Q: What does MACE-MPA-0 (machine-learned potential) give for MgZnGa in #107?
A: The elastic constant C11 is 42.81 GPa, the elastic constant C12 is 53.14 GPa, the elastic constant C13 is 44.17 GPa, the elastic constant C33 is 48.20 GPa and the elastic constant C44 is 15.44 GPa.

Task: estimate the r2SCAN+rVV10 shifted to the HSE06 gap result for C11H6ClO3P in #2.
Answer: onset of direct absorption at 1 per μm 3.39 eV, theoretical onset above band gap 0.04 eV, onset of direct absorption at 10 per μm 3.44 eV, direct absorption at 589 nm 0.00 per μm and efficiency of an ideal solar cell 0.5 μm thick by direct absorption 1.8 %

Task: estimate the AM05 result for AgMnZnAsTe4 in I-4.
Answer: net magnetic moment 0.6 μB per atom

Task: estimate the r2SCAN meta-GGA result for TbRu3B2 in #191.
Answer: formation energy -0.5 eV per atom